DFT results

the platinum silver aluminum oxide PtAg4AlO2 in P-3m1 was studied in r2SCAN, where its net magnetic moment equals 0.00 μB/formula unit.

the Co-Pt-Ni compound CoPt2Ni9 in P4/mmm was studied in WC, where its total spin moment equals 8.23 μB per formula unit.

Within LDA, the vanadium iron nitride VFe3N in P4/mmm is found to have a total magnetic moment of 2.72 μB per formula unit.

Within r2SCAN, the potassium copper telluride KCuTe in P6_3/mmc is found to have a magnetic moment of 0.00 μB per formula unit.

Within HSE06, CsFeSe2 in C2/c is found to have a magnetic moment per formula unit of 0.00 μB.

Nd2 O2 Se1 in P-3m1 was studied in r2SCAN (remark: 4f moments left out), where its total magnetic moment per formula unit equals 0.00 μB.

Within r2SCAN, the Ti-Mn-Ga compound Ti4Mn3Ga in P4/mmm is found to have a total magnetic moment of 1.55 μB/formula unit.

Within r2SCAN, the barium iron palladium phosphide BaFePdP2 in F222 is found to have a total spin moment of 0.00 μB per formula unit.